First-principles data

At the DFT-r2SCAN level, Ba20RhRu11O48 (barium rhodium ruthenium oxide) (Pm) shows a convex hull distance ΔE_hull of 0.0 meV/atom, a cohesive energy of the solid of 5.37 eV atom⁻¹, a N(E_F) of 0.13 per eV per atom, a γ_band of 24.0 mJ/(mol K²) and a crystallographic density D_x of 6.18 g/cm^3.

At the DFT-r2SCAN level, Ca5Ge2P6 (Pbam) shows a C_V at 50 K of 61 J/(mol K), a C_V at 100 K of 172 J/(mol K), a C_V at 200 K of 268 J/(mol K), a C_V at 298 K of 296 J/(mol K), a C_V at 600 K of 317 J/(mol K) and a C_V at 1000 K of 321 J/(mol K).

At the DFT-r2SCAN level, intermetallic Y2AuAl (P4/mmm) shows a convex hull distance ΔE_hull of 53 meV/atom, a cohesive energy of the solid of 4.48 eV atom⁻¹, a N(E_F) of 0.47 per eV per atom, a γ_band of 4.40 mJ/(mol K²), a crystallographic density D_x of 7.11 g/cm^3 and a ΔE_f with SOC of -0.681 eV atom⁻¹.

At the r2SCAN+rVV10 level, La3MgO (lanthanum magnesium oxide) (Imm2) shows a convex hull distance ΔE_hull of 105 meV/atom, a cohesive energy of the solid of 4.70 eV atom⁻¹, a N(E_F) of 0.96 per eV per atom, a γ_band of 11.35 mJ/(mol K²) and a crystallographic density D_x of 5.28 g/cm^3.

At the DFT-PBEsol level, ScTe (P-6m2) shows an entropy at 298.15 K of 73.80 J/(mol K).

At the PBEsol+DMFT level, intermetallic Ni6Al (R-3) shows a linear specific heat coefficient γ of 51.639 mJ/(mol K²).

According to PBEsol+DMFT, Fe2CoB2 (iron cobalt boride) (P2/m) has a linear specific heat coefficient γ of 96.85 mJ/(mol K²).

According to DFT-r2SCAN, MgIn11 (P4/mmm) has a cohesive energy of the solid of 2.36 eV atom⁻¹, a N(E_F) of 0.41 per eV per atom, a γ_band of 11.6 mJ/(mol K²) and a crystallographic density D_x of 6.95 g/cm^3.

At the DFT-r2SCAN level, intermetallic SrAu9In2 (R-3m) shows a convex hull distance ΔE_hull of 65 meV/atom, a cohesive energy of the solid of 3.39 eV atom⁻¹, a N(E_F) of 0.31 per eV per atom, a γ_band of 8.6 mJ/(mol K²), a crystallographic density D_x of 13.92 g/cm^3 and a ΔE_f with SOC of -0.274 eV atom⁻¹.

At the DFT-r2SCAN level, Ba7Tl3O2 (barium thallium oxide) (Cmmm) shows a convex hull distance ΔE_hull of 11 meV/atom, a cohesive energy of the solid of 3.41 eV atom⁻¹, a N(E_F) of 0.53 per eV per atom, a γ_band of 15.1 mJ/(mol K²), a crystallographic density D_x of 6.67 g/cm^3 and a ΔE_f with SOC of -1.253 eV atom⁻¹.

According to PBEsol+DMFT, intermetallic HfTiMoPd (P4mm) has a linear specific heat coefficient γ of 7.104 mJ/(mol K²).

According to DFT-r2SCAN, intermetallic LaAgZn (Imm2) has a convex hull distance ΔE_hull of 0.0 meV/atom, a cohesive energy of the solid of 3.11 eV atom⁻¹, a N(E_F) of 0.60 per eV per atom, a γ_band of 4.26 mJ/(mol K²) and a crystallographic density D_x of 7.42 g/cm^3.

At the DFT-r2SCAN level, Zr4AgIn (Cmmm) shows a convex hull distance ΔE_hull of 68 meV/atom, a cohesive energy of the solid of 4.84 eV atom⁻¹, a N(E_F) of 0.96 per eV per atom, a γ_band of 13.56 mJ/(mol K²) and a crystallographic density D_x of 7.46 g/cm^3.

According to DFT-r2SCAN, intermetallic CaIn2Sn2 (Cmcm) has a convex hull distance ΔE_hull of 101 meV/atom, a cohesive energy of the solid of 2.94 eV atom⁻¹, a N(E_F) of 0.54 per eV per atom, a γ_band of 6.30 mJ/(mol K²), a crystallographic density D_x of 6.35 g/cm^3 and a ΔE_f with SOC of -0.256 eV atom⁻¹.

According to DFT-r2SCAN, intermetallic ScZrCoIr (F-43m) has a convex hull distance ΔE_hull of 0.0 meV/atom, a cohesive energy of the solid of 6.14 eV atom⁻¹, a N(E_F) of 0.33 per eV per atom, a γ_band of 3.08 mJ/(mol K²), a crystallographic density D_x of 9.57 g/cm^3 and a ΔE_f with SOC of -0.744 eV atom⁻¹.

According to PBEsol+DMFT, intermetallic RhZn2Ga (P21/m) has a linear specific heat coefficient γ of 3.476 mJ/(mol K²).